DFT results

At the r2SCAN+rVV10 with HSE06 band edges level, the NiSb(10$\bar{1}$1) [P6$_3$/mmc]/SrHCl(001) [P4/nmm] contact (remark: this method failed a lab check: a barrier's change between two metals on one substrate) shows an electron barrier of 1.98 eV and a hole barrier of 3.06 eV. According to r2SCAN+rVV10 with HSE06 band edges, the PtSe$_2$(0001) [P$\bar{3}$m1]/PbTiO$_3$(100) [P4mm] contact (remark: this method failed a lab check: a barrier's change between two metals on one substrate) has an electron barrier of 1.79 eV and a hole barrier of 1.07 eV. At the r2SCAN with HSE06 band edges level, the Y/InP(001) contact (remark: this method failed a lab check: a barrier's change between two contacts on one III–V crystal; this method failed a lab check: a barrier's change between two nitrides or other such compounds on Si or Ge) shows an electron barrier of -0.06 eV and a hole barrier of 1.40 eV. At the r2SCAN+rVV10 with HSE06 band edges level, the YP(100) [Fm$\bar{3}$m]/BaAgP(10$\bar{1}$0) [P6$_3$/mmc] contact (remark: this method failed a lab check: a barrier's change between two metals on one substrate) shows an electron barrier of 0.78 eV and a hole barrier of -0.04 eV. At the r2SCAN+rVV10 with HSE06 band edges level, Fm-3m Cu(100) on P6/mmm Li3N(10-10), fit 2 (remark: this method failed a lab check: a barrier's change between two metals on one substrate) shows an electron barrier of 1.18 eV and a hole barrier of 0.824 eV. According to r2SCAN with HSE06 band edges, YAs on AlN(0001) (remark: this method failed its lab check) has an electron barrier of 3.29 eV and a hole barrier of 2.32 eV. According to r2SCAN with HSE06 band edges, the ScGa$_2$/AlN(10$\bar{1}$0) contact (remark: this method failed its lab check) has an electron barrier of 2.04 eV and a hole barrier of 3.57 eV. At the r2SCAN+rVV10 with HSE06 band edges level, P42/mnm IrO2(100) on Fm-3m BaF2(111), fit 4 (remark: this method failed a lab check: a barrier's change between two metals on one substrate) shows an electron barrier of 4.75 eV and a hole barrier of 4.08 eV.